First-principles data

We ran r2SCAN+rVV10 on C7H4CuN4O3 (P-1) and found that its electrons per atom (filled shells, Cu 3d) is 9.2, its band centre from the valence band top (filled shells, Cu 3d) is -3.02 eV, its electrons per atom (filled shells, C 2p) is 2.5, its band centre from the valence band top (filled shells, C 2p) is -5.90 eV, its electrons per atom (filled shells, O 2p) is 4.9 and its band centre from the valence band top (filled shells, O 2p) is -5.13 eV.
We ran r²SCAN on Eu1 La1 Pd2 (Amm2) and found that its electrons per atom (filled shells, Eu 4f) is 6.8, its band centre from the Fermi level (filled shells, Eu 4f) is -0.36 eV, its electrons per atom (filled shells, Pd 4d) is 9.3 and its band centre from the Fermi level (filled shells, Pd 4d) is -3.23 eV.
We ran r2SCAN+U on Fe3 Mn1 Nb8 O24 (P1) and found that its electrons per atom (filled shells, Mn 3d) is 5.1, its band centre from the valence band top (filled shells, Mn 3d) is -2.80 eV, its electrons per atom (filled shells, Fe 3d) is 6.1, its band centre from the valence band top (filled shells, Fe 3d) is -3.45 eV, its electrons per atom (filled shells, Nb 4d) is 2.5 and its band centre from the valence band top (filled shells, Nb 4d) is -5.44 eV.
When RbScGeCl6 (P312) is calculated with r2SCAN+rVV10, the electrons per atom (filled shells, Cl 3p) is 5.5 and the band centre from the valence band top (filled shells, Cl 3p) is -2.38 eV.
We ran r²SCAN on Al1 Cu2 Ga1 La1 (I-4m2) and found that its electrons per atom (filled shells, La 5d) is 2.2, its band centre from the Fermi level (filled shells, La 5d) is -2.17 eV, its electrons per atom (filled shells, La 4f) is 0.2, its band centre from the Fermi level (filled shells, La 4f) is -1.64 eV, its electrons per atom (filled shells, Cu 3d) is 9.7 and its band centre from the Fermi level (filled shells, Cu 3d) is -3.29 eV.
We ran r²SCAN on C2 O1 Sc8 (C2/m) and found that its electrons per atom (filled shells, Sc 3d) is 1.8, its band centre from the Fermi level (filled shells, Sc 3d) is -1.59 eV, its electrons per atom (filled shells, C 2p) is 3.5, its band centre from the Fermi level (filled shells, C 2p) is -2.75 eV, its electrons per atom (filled shells, O 2p) is 5.0 and its band centre from the Fermi level (filled shells, O 2p) is -5.95 eV.
We ran r²SCAN on Hf4 Ru5 Sn1 (P4/mmm) and found that its electrons per atom (filled shells, Hf 5d) is 2.8, its band centre from the Fermi level (filled shells, Hf 5d) is -3.19 eV, its electrons per atom (filled shells, Ru 4d) is 7.4, its band centre from the Fermi level (filled shells, Ru 4d) is -2.92 eV, its electrons per atom (filled shells, Sn 5s) is 1.2 and its band centre from the Fermi level (filled shells, Sn 5s) is -9.17 eV.
When Ce2 Cs1 Cu1 S3 Se1 (Cmcm) is calculated with r2SCAN+rVV10, the electrons per atom (filled shells, Cs 5p) is 6.0, the band centre from the valence band top (filled shells, Cs 5p) is -8.92 eV, the electrons per atom (filled shells, Ce 5d) is 1.8, the electrons per atom (filled shells, Ce 4f) is 1.2, the band centre from the valence band top (filled shells, Ce 4f) is -0.26 eV and the electrons per atom (filled shells, Cu 3d) is 9.7.
We ran r2SCAN+rVV10 on C12H10CdCl2N6S2 (P2/c) and found that its electrons per atom (filled shells, H 1s) is 0.6, its band centre from the valence band top (filled shells, H 1s) is -7.09 eV, its electrons per atom (filled shells, S 3p) is 4.3, its band centre from the valence band top (filled shells, S 3p) is -1.71 eV, its electrons per atom (filled shells, Cl 3p) is 5.7 and its band centre from the valence band top (filled shells, Cl 3p) is -2.24 eV.
We ran r²SCAN on Zn3Ga2Al (P63/mmc) and found that its electrons per atom (filled shells, Zn 3d) is 10, its band centre from the Fermi level (filled shells, Zn 3d) is -7.86 eV, its electrons per atom (filled shells, Ga 4s) is 1.3, its band centre from the Fermi level (filled shells, Ga 4s) is -5.95 eV, its electrons per atom (filled shells, Ga 4p) is 2.4 and its band centre from the Fermi level (filled shells, Ga 4p) is -4.61 eV.
We ran r²SCAN on Sc3Pd2In3 (P-62m) and found that its electrons per atom (filled shells, Sc 3d) is 1.8, its band centre from the Fermi level (filled shells, Sc 3d) is -2.06 eV, its electrons per atom (filled shells, Pd 4d) is 9.3, its band centre from the Fermi level (filled shells, Pd 4d) is -3.70 eV, its electrons per atom (filled shells, In 5s) is 1.2 and its band centre from the Fermi level (filled shells, In 5s) is -5.82 eV.
When C₁₂H₁₆O₂ (P2₁/c) is calculated with r2SCAN+rVV10, the electrons per atom (filled shells, C 2p) is 2.8, the band centre from the valence band top (filled shells, C 2p) is -4.71 eV, the electrons per atom (filled shells, H 1s) is 0.7, the band centre from the valence band top (filled shells, H 1s) is -4.98 eV, the electrons per atom (filled shells, O 2p) is 4.6 and the band centre from the valence band top (filled shells, O 2p) is -3.34 eV.
When Br1 Cl3 Ge1 Tl2 (I4mm) is calculated with r2SCAN+rVV10, the electrons per atom (filled shells, Br 4p) is 5.4, the band centre from the valence band top (filled shells, Br 4p) is -2.86 eV, the electrons per atom (filled shells, Cl 3p) is 5.4 and the band centre from the valence band top (filled shells, Cl 3p) is -3.99 eV.
We ran r²SCAN on B1 Cu1 In1 Ir2 (P4/mmm) and found that its electrons per atom (filled shells, In 5p) is 2.1, its band centre from the Fermi level (filled shells, In 5p) is -4.40 eV, its electrons per atom (filled shells, B 2p) is 2.7 and its band centre from the Fermi level (filled shells, B 2p) is -5.50 eV.
When Au1 Cl3 H2 Rb6 (C2/m) is calculated with r2SCAN+rVV10, the electrons per atom (filled shells, Cl 3p) is 5.8 and the band centre from the valence band top (filled shells, Cl 3p) is -2.42 eV.
When Fe5Co2 (I4/mmm) is calculated with r²SCAN, the electrons per atom (filled shells, Fe 3d) is 6.7, the band centre from the Fermi level (filled shells, Fe 3d) is -2.73 eV, the electrons per atom (filled shells, Co 3d) is 7.8 and the band centre from the Fermi level (filled shells, Co 3d) is -2.72 eV.
We ran r2SCAN+rVV10 on K3Ac2BiS6 (C2/m) and found that its electrons per atom (filled shells, Ac 5f) is 0.5, its band centre from the valence band top (filled shells, Ac 5f) is -2.09 eV, its electrons per atom (filled shells, S 3p) is 4.9 and its band centre from the valence band top (filled shells, S 3p) is -1.05 eV.
When La2 Mn1 P4 Pd3 (P-4m2) is calculated with r²SCAN, the electrons per atom (filled shells, Pd 4d) is 9.1, the band centre from the Fermi level (filled shells, Pd 4d) is -4.11 eV, the electrons per atom (filled shells, P 3p) is 3.7 and the band centre from the Fermi level (filled shells, P 3p) is -4.07 eV.
We ran r²SCAN on Co3 Zr1 (R-3m) and found that its electrons per atom (filled shells, Zr 4d) is 3.2, its band centre from the Fermi level (filled shells, Zr 4d) is -2.67 eV, its electrons per atom (filled shells, Co 3d) is 7.8 and its band centre from the Fermi level (filled shells, Co 3d) is -2.64 eV.
When Au6 In1 Mn1 (C2/m) is calculated with r²SCAN, the electrons per atom (filled shells, In 5p) is 2.5 and the band centre from the Fermi level (filled shells, In 5p) is -4.23 eV.
We ran r²SCAN on V2Ni9Ag (P4/mmm) and found that its electrons per atom (filled shells, V 3d) is 3.9, its band centre from the Fermi level (filled shells, V 3d) is -2.83 eV, its electrons per atom (filled shells, Ni 3d) is 8.8, its band centre from the Fermi level (filled shells, Ni 3d) is -2.07 eV, its electrons per atom (filled shells, Ag 4d) is 9.8 and its band centre from the Fermi level (filled shells, Ag 4d) is -5.23 eV.
We ran r²SCAN on Nb1 Sc1 Zn17 (R3m) and found that its electrons per atom (filled shells, Sc 3d) is 2.4, its band centre from the Fermi level (filled shells, Sc 3d) is -1.72 eV, its electrons per atom (filled shells, Nb 4d) is 5.1, its band centre from the Fermi level (filled shells, Nb 4d) is -1.93 eV, its electrons per atom (filled shells, Zn 3d) is 10 and its band centre from the Fermi level (filled shells, Zn 3d) is -8.04 eV.
When Cu1 S1 Sm1 Te1 (Pbca) is calculated with r²SCAN, the electrons per atom (filled shells, Sm 5d) is 1.9, the electrons per atom (filled shells, Cu 3d) is 9.8, the band centre from the valence band top (filled shells, Cu 3d) is -2.54 eV, the electrons per atom (filled shells, Te 5s) is 1.7, the band centre from the valence band top (filled shells, Te 5s) is -11.56 eV and the electrons per atom (filled shells, Te 5p) is 4.7.
We ran r2SCAN+rVV10 on Pu1 Sb1 Se4 Tl2 (P2/m) and found that its electrons per atom (filled shells, Sb 5s) is 1.9, its band centre from the valence band top (filled shells, Sb 5s) is -8.32 eV, its electrons per atom (filled shells, Sb 5p) is 2.3, its electrons per atom (filled shells, Se 4p) is 4.5 and its band centre from the valence band top (filled shells, Se 4p) is -2.60 eV.
We ran r²SCAN on KNaThF6 (P-3) and found that its electrons per atom (filled shells, F 2p) is 5.6 and its band centre from the valence band top (filled shells, F 2p) is -1.07 eV.
We ran r2SCAN+rVV10 on Ba1 Se7 Sr2 Th1 (Imm2) and found that its electrons per atom (filled shells, Ba 5p) is 6.0, its band centre from the valence band top (filled shells, Ba 5p) is -12.03 eV, its electrons per atom (filled shells, Th 6d) is 2.4, its electrons per atom (filled shells, Th 5f) is 0.7, its band centre from the valence band top (filled shells, Th 5f) is -1.09 eV and its electrons per atom (filled shells, Se 4p) is 4.8.
We ran r²SCAN on Mg2 Sr3 Zn1 (P4/mmm) and found that its electrons per atom (filled shells, Zn 3d) is 10 and its band centre from the Fermi level (filled shells, Zn 3d) is -7.12 eV.
We ran r²SCAN on Al2 Au1 Fe1 (P4/mmm) and found that its electrons per atom (filled shells, Fe 3d) is 7.0, its band centre from the Fermi level (filled shells, Fe 3d) is -2.19 eV, its electrons per atom (filled shells, Au 5d) is 9.6, its band centre from the Fermi level (filled shells, Au 5d) is -6.44 eV, its electrons per atom (filled shells, Al 3p) is 2.4 and its band centre from the Fermi level (filled shells, Al 3p) is -4.61 eV.
When SrHgBr4 (I41/a) is calculated with r2SCAN+rVV10, the electrons per atom (filled shells, Hg 5d) is 10, the band centre from the valence band top (filled shells, Hg 5d) is -5.35 eV, the electrons per atom (filled shells, Br 4p) is 5.7 and the band centre from the valence band top (filled shells, Br 4p) is -1.21 eV.
We ran r²SCAN on Sr5In2Al3Sn (P-6m2) and found that its electrons per atom (filled shells, Sn 5s) is 1.7, its band centre from the Fermi level (filled shells, Sn 5s) is -6.62 eV, its electrons per atom (filled shells, Sn 5p) is 4.1 and its band centre from the Fermi level (filled shells, Sn 5p) is -1.16 eV.
We ran r²SCAN on Ba4GaSb (Pnma) and found that its electrons per atom (filled shells, Ba 5p) is 6.0, its band centre from the Fermi level (filled shells, Ba 5p) is -14.57 eV, its electrons per atom (filled shells, Ga 4s) is 1.7, its band centre from the Fermi level (filled shells, Ga 4s) is -5.31 eV, its electrons per atom (filled shells, Ga 4p) is 3.6 and its band centre from the Fermi level (filled shells, Ga 4p) is -0.73 eV.
When In1 Ru1 Ti2 (P4/mmm) is calculated with r²SCAN, the electrons per atom (filled shells, In 5p) is 2.5 and the band centre from the Fermi level (filled shells, In 5p) is -3.23 eV.